DFT results

trigonal NaVMoO6 (P3) was studied in PBEsol, harmonic, where its PBEsol first phonon gap edge ratio (upper/lower, 1 if gapless) equals 1.03, its ZPE (PBEsol) equals 71.4 meV per atom and its S_vib (298 K, PBEsol) equals 178.2 J/(mol K). Within PBEsol, harmonic, tetragonal cesium pentafluoroaluminate (Cs2AlF5) (P4/mmm) is found to have a PBEsol first phonon gap edge ratio (upper/lower, 1 if gapless) of 1.02, a ZPE (PBEsol) of 45.5 meV per atom, a S_vib (298 K, PBEsol) of 247.2 J/(mol K) and a harmonic Cv(298 K) from PBEsol of 172.0 J/(mol K). trigonal LuAlCO (P3m1) (element: Al) was studied in PBEsol, harmonic, where its PBEsol first phonon gap edge ratio (upper/lower, 1 if gapless) equals 1.12, its ZPE (PBEsol) equals 69.0 meV per atom, its S_vib (298 K, PBEsol) equals 74.0 J/(mol K), its average Al vibrational frequency (PBEsol) equals 372 cm-1, its PBEsol ⟨F⟩ of Al equals 250 N/m and its DFT-PBEsol per-axis ⟨u²⟩^(1/2) of Al at T = 0 K equals 0.0441 Å. tetragonal LiCd2AlS4 (I-42m) was studied in PBEsol, harmonic, where its PBEsol first phonon gap edge ratio (upper/lower, 1 if gapless) equals 1.1, its ZPE (PBEsol) equals 42.3 meV per atom and its S_vib (298 K, PBEsol) equals 237.6 J/(mol K). Within PBEsol, harmonic, cubic Laves phase NaAu2 (element: Au) is found to have a PBEsol first phonon gap edge ratio (upper/lower, 1 if gapless) of 1.16, a ZPE (PBEsol) of 20.4 meV per atom, a S_vib (298 K, PBEsol) of 131.4 J/(mol K), an average Au vibrational frequency (PBEsol) of 93 cm-1, a PBEsol ⟨F⟩ of Au of 125 N/m and a DFT-PBEsol per-axis ⟨u²⟩^(1/2) of Au at T = 0 K of 0.0343 Å. Within PBEsol, harmonic, orthorhombic RbLa2CuTeSe3 (Cmcm) (element: Rb) is found to have a PBEsol first phonon gap edge ratio (upper/lower, 1 if gapless) of 1, a ZPE (PBEsol) of 20.3 meV per atom, a S_vib (298 K, PBEsol) of 352.0 J/(mol K), an average Rb vibrational frequency (PBEsol) of 64 cm-1, a PBEsol ⟨F⟩ of Rb of 22 N/m and a DFT-PBEsol per-axis ⟨u²⟩^(1/2) of Rb at T = 0 K of 0.0568 Å. tetragonal Mg3BeSe4 (I-42m) was studied in PBEsol, harmonic, where its PBEsol first phonon gap edge ratio (upper/lower, 1 if gapless) equals 1.32, its ZPE (PBEsol) equals 40.0 meV per atom and its S_vib (298 K, PBEsol) equals 244.0 J/(mol K). Within PBEsol, harmonic, rhombohedral LiSnP (R3m) (element: Li) is found to have a PBEsol first phonon gap edge ratio (upper/lower, 1 if gapless) of 1.84, a ZPE (PBEsol) of 35.0 meV per atom, a S_vib (298 K, PBEsol) of 102.9 J/(mol K), a harmonic Cv(298 K) from PBEsol of 68.7 J/(mol K) and an average Li vibrational frequency (PBEsol) of 230 cm-1. orthorhombic La3Ru (Pnma) was studied in PBEsol, harmonic, where its PBEsol first phonon gap edge ratio (upper/lower, 1 if gapless) equals 1, its ZPE (PBEsol) equals 13.5 meV per atom and its S_vib (298 K, PBEsol) equals 212.4 J/(mol K). Within PBEsol, harmonic, hexagonal Sr3Al2C12 (P-6m2) (element: C) is found to have a PBEsol first phonon gap edge ratio (upper/lower, 1 if gapless) of 1, a ZPE (PBEsol) of 121.0 meV per atom, a S_vib (298 K, PBEsol) of 252 J/(mol K), a harmonic Cv(298 K) from PBEsol of 231 J/(mol K), an average C vibrational frequency (PBEsol) of 854 cm-1 and a DFT-PBEsol per-axis ⟨u²⟩^(1/2) of C at T = 298 K of 0.066 Å. epsilon-tantalum nitride (TaN) (P-62m) was studied in PBEsol, harmonic, where its PBEsol first phonon gap edge ratio (upper/lower, 1 if gapless) equals 2.17, its ZPE (PBEsol) equals 74.5 meV per atom and its S_vib (298 K, PBEsol) equals 36.0 J/(mol K). As measured, TaN (phase not stated) has a standard entropy of 42.7 J/(mol K) (298 K). Within PBEsol, harmonic, tetragonal ScAu2 (I4/mmm) (element: Au) is found to have a PBEsol first phonon gap edge ratio (upper/lower, 1 if gapless) of 1.46, a ZPE (PBEsol) of 24.5 meV per atom, a S_vib (298 K, PBEsol) of 121.5 J/(mol K), an average Au vibrational frequency (PBEsol) of 88 cm-1, a PBEsol ⟨F⟩ of Au of 101 N/m and a DFT-PBEsol per-axis ⟨u²⟩^(1/2) of Au at T = 0 K of 0.0333 Å. Within PBEsol, harmonic, KBBF (KBe2(BO3)F2) (R32) is found to have a PBEsol first phonon gap edge ratio (upper/lower, 1 if gapless) of 1.04, a ZPE (PBEsol) of 95.6 meV per atom and a S_vib (298 K, PBEsol) of 158.4 J/(mol K). LiMg2Ag (Fm-3m) (element: Ag) was studied in PBEsol, harmonic, where its PBEsol first phonon gap edge ratio (upper/lower, 1 if gapless) equals 1.39, its ZPE (PBEsol) equals 36.0 meV per atom, its S_vib (298 K, PBEsol) equals 125.2 J/(mol K), its average Ag vibrational frequency (PBEsol) equals 86 cm-1, its PBEsol ⟨F⟩ of Ag equals 55 N/m and its DFT-PBEsol per-axis ⟨u²⟩^(1/2) of Ag at T = 0 K equals 0.0452 Å. monoclinic Si3O4NCl (Cm) was studied in PBEsol, harmonic, where its PBEsol first phonon gap edge ratio (upper/lower, 1 if gapless) equals 1.1, its ZPE (PBEsol) equals 95.8 meV per atom and its S_vib (298 K, PBEsol) equals 138.6 J/(mol K). tetragonal Sc2AuSi2 (I4/mmm) (element: Au) was studied in PBEsol, harmonic, where its PBEsol first phonon gap edge ratio (upper/lower, 1 if gapless) equals 1, its ZPE (PBEsol) equals 35.3 meV per atom, its S_vib (298 K, PBEsol) equals 164.0 J/(mol K), its average Au vibrational frequency (PBEsol) equals 58 cm-1, its PBEsol ⟨F⟩ of Au equals 43 N/m and its DFT-PBEsol per-axis ⟨u²⟩^(1/2) of Au at T = 0 K equals 0.0398 Å. tetragonal LiLaSe2 (I4_1/amd) (element: Li) was studied in PBEsol, harmonic, where its PBEsol first phonon gap edge ratio (upper/lower, 1 if gapless) equals 1, its ZPE (PBEsol) equals 22.3 meV per atom, its S_vib (298 K, PBEsol) equals 167.2 J/(mol K), its harmonic Cv(298 K) from PBEsol equals 96.4 J/(mol K), its average Li vibrational frequency (PBEsol) equals 144 cm-1 and its DFT-PBEsol per-axis ⟨u²⟩^(1/2) of Li at T = 298 K equals 0.260 Å. LiLuSi2O6 (C2/c) was studied in PBEsol, harmonic, where its PBEsol first phonon gap edge ratio (upper/lower, 1 if gapless) equals 1.03, its ZPE (PBEsol) equals 84.7 meV per atom and its S_vib (298 K, PBEsol) equals 166 J/(mol K). Within PBEsol, harmonic, rhombohedral chromium(II) iodide (CrI2) (R-3) is found to have a PBEsol first phonon gap edge ratio (upper/lower, 1 if gapless) of 1.37, a ZPE (PBEsol) of 18.5 meV per atom, a S_vib (298 K, PBEsol) of 141.6 J/(mol K) and a harmonic Cv(298 K) from PBEsol of 73.2 J/(mol K). In the lab, CrI2 (Cmcm) shows a heat capacity of 73.7 J/(mol K) (298.15 K). In the lab, CrI2 (monoclinic, C2/m) shows a standard entropy of 155 J/(mol K). Within PBEsol, harmonic, hexagonal Hf2Re3Ir (P6_3/mmc) is found to have a PBEsol first phonon gap edge ratio (upper/lower, 1 if gapless) of 1, a ZPE (PBEsol) of 24.5 meV per atom, a S_vib (298 K, PBEsol) of 231.0 J/(mol K) and a harmonic Cv(298 K) from PBEsol of 144.0 J/(mol K). Ni20Be3B6 (Fm-3m) (element: Be) was studied in PBEsol, harmonic, where its PBEsol first phonon gap edge ratio (upper/lower, 1 if gapless) equals 1.03, its ZPE (PBEsol) equals 55.2 meV per atom, its S_vib (298 K, PBEsol) equals 626 J/(mol K), its harmonic Cv(298 K) from PBEsol equals 600 J/(mol K), its average Be vibrational frequency (PBEsol) equals 293 cm-1 and its DFT-PBEsol per-axis ⟨u²⟩^(1/2) of Be at T = 298 K equals 0.124 Å. Within PBEsol, harmonic, LiTcB4 (Immm) is found to have a PBEsol first phonon gap edge ratio (upper/lower, 1 if gapless) of 1.28, a ZPE (PBEsol) of 97.4 meV per atom, a S_vib (298 K, PBEsol) of 67.2 J/(mol K) and a harmonic Cv(298 K) from PBEsol of 91.2 J/(mol K). trigonal SrHgSbH (P-3m1) (element: Sr) was studied in PBEsol, harmonic, where its PBEsol first phonon gap edge ratio (upper/lower, 1 if gapless) equals 1.15, its ZPE (PBEsol) equals 49.6 meV per atom, its S_vib (298 K, PBEsol) equals 153.2 J/(mol K), its average Sr vibrational frequency (PBEsol) equals 90 cm-1, its PBEsol ⟨F⟩ of Sr equals 46 N/m and its DFT-PBEsol per-axis ⟨u²⟩^(1/2) of Sr at T = 0 K equals 0.0504 Å. Within PBEsol, harmonic, hexagonal Rb2NaZn3P3 (P-62m) (element: Na) is found to have a PBEsol first phonon gap edge ratio (upper/lower, 1 if gapless) of 1.51, a ZPE (PBEsol) of 29.4 meV per atom, a S_vib (298 K, PBEsol) of 338.4 J/(mol K), a harmonic Cv(298 K) from PBEsol of 210.6 J/(mol K), an average Na vibrational frequency (PBEsol) of 85 cm-1 and a DFT-PBEsol per-axis ⟨u²⟩^(1/2) of Na at T = 298 K of 0.267 Å. monoclinic rubidium chromate (Rb2CrO4) (C2/m) was studied in PBEsol, harmonic, where its PBEsol first phonon gap edge ratio (upper/lower, 1 if gapless) equals 1.99, its ZPE (PBEsol) equals 59.1 meV per atom, its S_vib (298 K, PBEsol) equals 208.6 J/(mol K) and its harmonic Cv(298 K) from PBEsol equals 137.9 J/(mol K). In the lab, Rb2CrO4 (orthorhombic, Pnma) shows a standard entropy of 218 J/(mol K) (298 K). Within PBEsol, harmonic, cubic NaVF6 (Fm-3m) is found to have a PBEsol first phonon gap edge ratio (upper/lower, 1 if gapless) of 1.81, a ZPE (PBEsol) of 53.7 meV per atom, a S_vib (298 K, PBEsol) of 235.2 J/(mol K) and a harmonic Cv(298 K) from PBEsol of 162.4 J/(mol K). cubic TiRuTe (F-43m) (element: Te) was studied in PBEsol, harmonic, where its PBEsol first phonon gap edge ratio (upper/lower, 1 if gapless) equals 1, its ZPE (PBEsol) equals 35.5 meV per atom, its S_vib (298 K, PBEsol) equals 89.4 J/(mol K), its harmonic Cv(298 K) from PBEsol equals 69.3 J/(mol K), its average Te vibrational frequency (PBEsol) equals 158 cm-1 and its DFT-PBEsol per-axis ⟨u²⟩^(1/2) of Te at T = 298 K equals 0.065 Å. rhombohedral Ra2LaBiO6 (R-3) was studied in PBEsol, harmonic, where its PBEsol first phonon gap edge ratio (upper/lower, 1 if gapless) equals 1.28, its ZPE (PBEsol) equals 43.6 meV per atom and its S_vib (298 K, PBEsol) equals 311 J/(mol K). rhombohedral calcium imide (CaNH) (R3m) was studied in PBEsol, harmonic, where its PBEsol first phonon gap edge ratio (upper/lower, 1 if gapless) equals 1.02, its ZPE (PBEsol) equals 132.3 meV per atom and its S_vib (298 K, PBEsol) equals 51.9 J/(mol K). spinel Co2VO4 was studied in PBEsol, harmonic, where its PBEsol first phonon gap edge ratio (upper/lower, 1 if gapless) equals 1.51, its ZPE (PBEsol) equals 59.6 meV per atom, its S_vib (298 K, PBEsol) equals 151.9 J/(mol K) and its harmonic Cv(298 K) from PBEsol equals 140.0 J/(mol K). Within PBEsol, harmonic, BaTaO3 (Pm-3m) (element: O) is found to have a PBEsol first phonon gap edge ratio (upper/lower, 1 if gapless) of 1.26, a ZPE (PBEsol) of 56.8 meV per atom, a S_vib (298 K, PBEsol) of 115.5 J/(mol K), a harmonic Cv(298 K) from PBEsol of 101.5 J/(mol K), an average O vibrational frequency (PBEsol) of 414 cm-1 and a DFT-PBEsol per-axis ⟨u²⟩^(1/2) of O at T = 298 K of 0.074 Å. Within PBEsol, harmonic, cubic CsBaAs (F-43m) is found to have a PBEsol first phonon gap edge ratio (upper/lower, 1 if gapless) of 1.2, a ZPE (PBEsol) of 13.7 meV per atom and a S_vib (298 K, PBEsol) of 161.1 J/(mol K).